{"compound": "Fe2ClF5", "space_group": "Imm2", "method": "r2SCAN+U", "magnetic moment [μB per formula unit]": 0.00}
{"compound": "PrN (praseodymium nitride)", "space_group": "Fm-3m", "method": "r2SCAN meta-GGA", "remark": "other calculations of this phase find no net moment", "total magnetic moment [μB/formula unit]": 1.94}
{"compound": "Fe4CoNi2", "space_group": "Fmm2", "method": "BEEF-vdW", "remark": "another spin order may be lower", "magnetic moment per formula unit [μB]": 13.15}
{"compound": "Co2RuIr9", "space_group": "P4/mmm", "method": "r2SCAN meta-GGA", "total spin moment per formula unit [μB]": 0.00}
{"compound": "HfMoWTiO8", "space_group": "Pmmm", "method": "DFT (PBE)", "remark": "another spin order may be lower", "total spin moment [μB per formula unit]": 2.67}
{"compound": "CoSn2Si2", "space_group": "P-3", "method": "r2SCAN meta-GGA", "magnetic moment [μB/formula unit]": 0.00}
{"compound": "Ta5Ni35CuIn5Te4", "space_group": "Amm2", "method": "r2SCAN meta-GGA", "magnetic moment [μB/formula unit]": 0.00}
{"compound": "EuAl2Ge2", "space_group": "P-3m1", "method": "r2SCAN meta-GGA", "remark": "the magnetic order is undecided", "total magnetic moment per formula unit [μB]": 6.94}